crystal  symmetry  theory  Pa 5f PDOS per atom integrated over occupied states  VBM-referenced center of mass of the occupied Pa 5f partial DOS [eV]  Cl 3p PDOS per atom integrated over occupied states  VBM-referenced center of mass of the occupied Cl 3p partial DOS [eV]
RbTl₂PaCl₈  No. 10  r²SCAN+rVV10  1.6  -2.48  5.3  -2.38